Calculated properties

Ca2Ir3ZnGe4 [P-4m2], 193Ir Mössbauer spectrum | DFT-r2SCAN | ⟨δ⟩ relative to Ir metal 0.56 mm/s
Mg2Ir3Al9 [Cmcm], 193Ir Mössbauer spectrum | DFT-r2SCAN | ⟨δ⟩ relative to Ir metal 0.85 mm/s